compound; symmetry; system; theory; remark; result
LaIrCN; P4/nmm; -; r²SCAN; -; "absorptive part of the interband relative permittivity at 3 eV 15; absorptive part of the interband relative permittivity at 5 eV 10"
GeCd₂Zn₃O₆; R3; -; r²SCAN; without LO-TO splitting; highest-frequency Γ mode without LO–TO splitting 609 cm-1
amorphous Sb14Si10Te61Se15; -; -; r²SCAN with HSE06's shift; "a learned potential made the glass; this method failed a lab check: Tauc gap, between like materials"; calculated Tauc gap energy E_T 0.720 eV
Ba₂AlUS₆; Fm3̄m; -; r²SCAN; -; "electric field gradient V_zz at Ba 0.00 ×10²¹ V/m²; electric field gradient V_zz at Al 0.00 ×10²¹ V/m²; electric field gradient V_zz at S 2.70 ×10²¹ V/m²; S quadrupolar asymmetry parameter η_Q 0.00; S NQCC (absolute value) 4.52 MHz; highest-frequency S NQR line 2.26 MHz"
SnGe₂Si; I4̄2d; -; HSE06 with spin–orbit coupling; -; "equilibrium electron-hole pair density of the undoped crystal at 600 K 5e+15 cm^-3; equilibrium electron-hole pair density of the undoped crystal at 900 K 2.2e+17 cm^-3"
K3Na3NiF8; R-3m; -; r²SCAN+U; -; Ni local moment 1.75 Bohr magnetons
Y₄SbTeSe₂; P2/m; -; r²SCAN+rVV10; -; "stiffness coefficient c44 63.2 GPa; stiffness coefficient c55 63.4 GPa; stiffness coefficient c66 43.4 GPa; stiffness coefficient c15 -27.6 GPa; stiffness coefficient c25 27.1 GPa; stiffness coefficient c35 0.0 GPa"
fluorite-type YH₂; -; -; r²SCAN; -; "absorptive part of the interband relative permittivity at 0.5 eV 0.00; absorptive part of the interband relative permittivity at 0.75 eV 0.00; absorptive part of the interband relative permittivity at 1 eV 0.00; absorptive part of the interband relative permittivity at 1.25 eV 0.00; absorptive part of the interband relative permittivity at 1.5 eV 0.00; absorptive part of the interband relative permittivity at 2 eV 0.68"
TiCoRhPt; Pmmm; -; r²SCAN; -; mean atomic volume 13.8 Å3/atom
CsLu₂Br₇; Cmmm; -; mBEEF; -; m_e* 0.93 m_e
Rb2Zn2Te2S; C2/m; -; r²SCAN+rVV10; -; mean atomic volume 30.8 Å3/atom
Nb₃VO₈; Cm; -; HSE; -; "calculated lowest direct bandgap 0.62 eV; mass density 4.73 g/cc; energy relative to competing phases 51 meV per atom"
Cs₂Ni₃S₄; P6₃/mmc; P dopant on a S site (PS), site 4e at 0 0 0.15; r²SCAN+rVV10 with HSE06 band edges; -; "number of unpaired electrons in the +1 charge state 0.00; number of unpaired electrons in the 0 charge state 1; number of unpaired electrons in the -1 charge state 0.00"
(001)-oriented GeTe₂ surface; I4̄2d; terminated by half a layer of Ge over 2 Te, from the bulk band edges; HSE; -; surface ionization potential 5.47 eV
LaPdSi; P6̄m2; -; LAK; -; mean atomic volume 23.4 Å3/atom
Li₂ReBr₆; R3̄; -; r²SCAN+rVV10; -; bulk modulus B_0 18 GPa